Computed values

We ran r²SCAN+rVV10 on YScCF2 (space group R-3m) and found that its volume is 13.9 A^3/atom.

When cubic Zn₁₆S₁₅F(211) surface (space group I-43m, #217) is calculated with r2SCAN, the specific surface energy is 0.51 J/m^2.

We ran r²SCAN+rVV10 on orthorhombic SrBaLi₂Sb₂ (space group Pmn2₁, #31) and found that its heat of formation is -1.13 eV/atom.

We ran PBEsol on B2 ScCd (space group Pm-3m) and found that its volume is 21.2 A^3/atom.

When rhombohedral potassium lanthanum sulfide (KLaS₂) (space group R-3m, #166) (biaxial ε_∥ = +4.5%, (0001) plane) is calculated with PBEsol, the strain along the (0001) plane normal is -3.844 %.

We ran r²SCAN+rVV10 fit to orders, Monte Carlo on hexagonal Cr₂RbAsSe₂ (space group P-6m2, #187) (transition: Néel) and found that its Néel temperature T_N from a fit to the energies of magnetic orderings is 343 K.

When trigonal rubidium hexafluorohafnate (Rb₂HfF₆) (space group P-3m1, #164) is calculated with HSE06, on the structure from r²SCAN, of the electrons alone, at long wavelengths, the refractive index n (HSE06) is 1.442 and the birefringence Δn calculated with HSE06 is 0.016.

We ran PBEsol on cubic beryllium telluride (BeTe) (space group F-43m, #216) (at p = 6 GPa) and found that its one-third of the trace of the high-frequency dielectric tensor is 7.822, its directionally averaged long-wavelength refractive index is 2.797 and its birefringence Δn (n_e − n_o) is 0.000. Experimentally, BeTe (F-43m) at ambient pressure has a refractive index of 2.65 (at 589 nm). Experimentally, BeTe (zinc blende, F-43m) at ambient pressure has an electronic permittivity of 7 (298 K, infrared reflection).